Ba₄Sc₂Si₂O₁₁ (R3̄m) (ion: H, by: interstitial, directions: 1) was studied in HSE06 (on a learned potential's structures, which DFT didn't relax again where its forces were small, with any size correction from that potential's own relaxations, and in HSE06's lattice), where its hydrogen interstitial migration energy along the most favorable pathway (HSE06) equals 0.65 eV.